First-principles data

monoclinic Ag2Mg3F8 (C2/m); r2SCAN; electronic permittivity: 2.20; ionic permittivity: 3.25; refractive index: 1.48; birefringence: 0.017; reflectance below the gap: 0.038; electronic polarisability: 11.9 Å³ per formula unit
β-V2O5 (P21/m), V 2p core level, reference: vanadium, in space group 229; r2SCAN; binding energy from the valence band top: 514.45 eV; binding energy shift: 2.35 eV; initial state part of the shift: 0.81 eV; screening part of the shift: 1.55 eV
rhombohedral RbLi2PuCl6 (R-3); r2SCAN+U; volume: 30.4 Å³ per atom
La4Pt2Au5 (P2/m); r2SCAN; electrons per atom (filled shells, Au 5d): 9.6; band centre from the Fermi level (filled shells, Au 5d): -4.81 eV
hexagonal Cs2OsO3 (P63/mmc); r2SCAN+rVV10; energy above hull: 67 meV/atom; cohesive energy: 4.56 eV/atom; density: 5.13 g/cm³; formation energy with spin-orbit coupling: -1.433 eV/atom
orthorhombic Sr2Rh2Zn (Immm); r2SCAN; reflectance (450 nm): 43 %; reflectance (550 nm): 46 %; reflectance (633 nm): 48 %; reflectance (650 nm): 49 %
Ag2CuSiTe4 (I-4); r2SCAN+rVV10; volume: 28.2 Å³ per atom
double perovskite La2NiIrO6; r2SCAN+U; magnetisation: 0.094 T